{"formula": "TiAl3-type InPd₃", "case": "[100]–[001] shear strain: +3.6%", "xc": "PBEsol+DMFT", "electronic heat capacity coefficient γ [mJ/(mol K²)]": 2.904}
{"formula": "NiHoGe₂", "sg": "No. 63", "xc": "PBEsol+DMFT", "electronic heat capacity coefficient γ [mJ/(mol K²)]": 4.204}
{"formula": "NbSn2", "sg": "I4/mmm", "xc": "PBEsol+DMFT", "electronic heat capacity coefficient γ [mJ/(mol K²)]": 3.030}
{"formula": "YScFe2CGe2", "sg": "Cm", "xc": "PBEsol+DMFT", "electronic heat capacity coefficient γ [mJ/(mol K²)]": 10.759}